{"compound": "LiSrAs", "space_group": "Pnma", "method": "HSE06+SOC", "intrinsic a-axis thermopower at 900 K [μV/K]": 318, "Seebeck tensor component Sbb at 900 K without doping [μV/K]": -436, "Seebeck coefficient along c at zero doping and T = 900 K [μV/K]": 170}
{"compound": "BaLaAuSeS₂", "space_group": "Cmcm", "method": "r2SCAN+SOC", "S (undoped, 900 K) [μV/K]": -358}
{"compound": "Y3GaC", "space_group": "Pm-3m", "method": "r2SCAN+SOC", "remark": "The undoped crystal's own electrons and holes change the coefficient by 10 μV/K or more up to 10²⁰ per cm³ at 300 K, up to 10²⁰ at 600 K and up to 10²¹ at 900 K, and the second set's often at heavier doping and lower temperature too. Those values, of which some even have their sign reversed, hang on the overlap, and on giving electrons and holes the same relaxation time. r2SCAN can close a real gap. HSE06 gives these bands no gap", "S (undoped, 300 K) [μV/K]": -35, "S (undoped, 600 K) [μV/K]": -21, "S (undoped, 900 K) [μV/K]": -17}
{"compound": "Sn4TeS3", "space_group": "Pm", "method": "HSE06+SOC", "S (undoped, 600 K) [μV/K]": 77}
{"compound": "K₂PtAs₂", "space_group": "Cmcm", "method": "r2SCAN+SOC", "remark": "The undoped crystal's own electrons and holes change the coefficient by 10 μV/K or more up to 10¹⁸ per cm³ at 300 K, up to 10²⁰ at 600 K and up to 10²⁰ at 900 K, and the second set's often at heavier doping and lower temperature too. Those values hang on the gap, and on giving electrons and holes the same relaxation time. r2SCAN usually makes a gap too narrow. HSE06 gives these bands a gap of 0.86 eV", "intrinsic a-axis thermopower at room temperature [μV/K]": -770, "intrinsic a-axis thermopower at 600 K [μV/K]": -486, "intrinsic a-axis thermopower at 900 K [μV/K]": -386, "Seebeck tensor component Sbb at room temperature without doping [μV/K]": -14, "Seebeck tensor component Sbb at 600 K without doping [μV/K]": -30, "Seebeck tensor component Sbb at 900 K without doping [μV/K]": -67}
{"compound": "CoPSe", "space_group": "P21/c", "method": "r2SCAN+SOC", "remark": "The undoped crystal's own electrons and holes change the coefficient by 10 μV/K or more up to 10¹⁹ per cm³ at 600 K and up to 10²⁰ at 900 K, and the second set's often at heavier doping and lower temperature too. Those values hang on the gap, and on giving electrons and holes the same relaxation time. r2SCAN usually makes a gap too narrow. HSE06 gives these bands a gap of 0.92 eV", "thermoelectric power of the undoped crystal along its least conducting principal axis at room temperature [μV/K]": 27, "thermoelectric power of the undoped crystal along its least conducting principal axis at 600 K [μV/K]": -10, "thermoelectric power of the undoped crystal along its least conducting principal axis at 900 K [μV/K]": -16}
{"compound": "Ba₂PdO₃", "space_group": "Immm", "method": "HSE06+SOC", "S (undoped, 900 K) [μV/K]": -692}
{"compound": "BaAg₂TiS₄", "space_group": "I222", "method": "r2SCAN+SOC", "remark": "The undoped crystal's own electrons and holes change the coefficient by 10 μV/K or more up to 10¹⁸ per cm³ at 600 K and up to 10¹⁹ at 900 K, and the second set's often at heavier doping and lower temperature too. Those values hang on the gap, and on giving electrons and holes the same relaxation time. r2SCAN usually makes a gap too narrow. HSE06 gives these bands a gap of 1.25 eV", "S (undoped, 300 K) [μV/K]": 496, "S (undoped, 600 K) [μV/K]": 316, "S (undoped, 900 K) [μV/K]": 250}